{"formula": "orthorhombic SiC (carborundum)", "sg": "Cmmm", "xc": "GGA-PBEsol", "volume of the conventional unit cell [Å³]": 116.4, "number of atoms in the cell": 8}
{"formula": "cubic LaB6 (lanthanum hexaboride)", "sg": "Pm-3m", "xc": "LAK", "cell volume V [Å³]": 72.47, "number of formula units Z": 1, "volume per atom [Å³]": 10.35}